formula & space group & system & method & result \\
\hline
Heusler Co$_2$FeSi & - & chromium replacing iron, on 1 of 8 sublattice sites & HSE06 & average DOS within approximately ±0.4 eV of the Fermi level 0.122 states/eV per atom; DOS spin polarization near E$_F$ 98.98 %; net μ$_{spin}$ per cell 46 μB; largest single-site spin moment (m$_{max}$) 3.281 μB \\
Ni2PdTe4 & Fd-3m & - & r2SCAN & electric field gradient asymmetry η at the tellurium nucleus 0.00 \\
triclinic C$_{13}$H$_{15}$NO & P$\bar{1}$ & - & r²SCAN+rVV10 & V$_{zz}$ at the O nucleus -14.2 ×10²¹ V/m²; electric field gradient asymmetry η at the oxygen nucleus 0.34; absolute value of eQV_zz/h at the oxygen nucleus 8.80 MHz; highest ν$_{NQR}$(O) 2.58 MHz; V$_{zz}$ at the N nucleus -6.37 ×10²¹ V/m²; electric field gradient asymmetry η at the nitrogen nucleus 0.45 \\
TiMo2Se6 & P3m1 & -1% biaxial strain in the (0001) plane & LDA & computed band gap E$_g$ 0.00 eV \\